First-principles data

| compound | space group | functional | result | experiment |
|---|---|---|---|---|
| CrMnP | Pnma, orthorhombic | r²SCAN | hull distance 0.0 meV atom⁻¹; cohesive energy 3.86 eV atom⁻¹; DOS(E_F) 0.39 per eV per atom; Sommerfeld constant without mass enhancement 2.76 mJ/(mol K²); density 6.38 g/cc | - |
| Ca2Zn6Si3 | P-62m, hexagonal | r²SCAN | hull distance 6 meV atom⁻¹; cohesive energy 2.78 eV atom⁻¹; DOS(E_F) 0.19 per eV per atom; Sommerfeld constant without mass enhancement 5.0 mJ/(mol K²); density 4.68 g/cc | - |
| Mg2Ni | I4/mmm, tetragonal | r²SCAN | hull distance 44 meV atom⁻¹; cohesive energy 2.77 eV atom⁻¹; DOS(E_F) 0.40 per eV per atom; Sommerfeld constant without mass enhancement 2.82 mJ/(mol K²); density 3.60 g/cc | Mg2Ni (Mg2Ni type, P6222): density = 3.46 g/cm³ |
| Rb2AgPdF6 | Fm-3m, cubic | r²SCAN | hull distance 0.0 meV atom⁻¹; cohesive energy 3.51 eV atom⁻¹; DOS(E_F) 0.14 per eV per atom; Sommerfeld constant without mass enhancement 3.2 mJ/(mol K²); density 5.08 g/cc | - |
| Nb5In | Cmmm, orthorhombic | r²SCAN | hull distance 8 meV atom⁻¹; cohesive energy 5.81 eV atom⁻¹; DOS(E_F) 0.78 per eV per atom; Sommerfeld constant without mass enhancement 10.98 mJ/(mol K²); density 8.67 g/cc | - |
| TiNbGa2 | P4/mmm, tetragonal | r²SCAN | hull distance 42 meV atom⁻¹; cohesive energy 4.64 eV atom⁻¹; DOS(E_F) 0.44 per eV per atom; Sommerfeld constant without mass enhancement 4.16 mJ/(mol K²); density 7.35 g/cc | - |
| La2Au2Sn | P4/mbm, tetragonal | r²SCAN | hull distance 8 meV atom⁻¹; cohesive energy 4.52 eV atom⁻¹; DOS(E_F) 0.50 per eV per atom; Sommerfeld constant without mass enhancement 5.95 mJ/(mol K²); density 9.83 g/cc; formation enthalpy with spin-orbit coupling -0.942 eV atom⁻¹ | - |
| CaYRh2In4 | Amm2 | r²SCAN | hull distance 4 meV atom⁻¹; cohesive energy 4.01 eV atom⁻¹; DOS(E_F) 0.48 per eV per atom; Sommerfeld constant without mass enhancement 9.04 mJ/(mol K²); density 7.54 g/cc | - |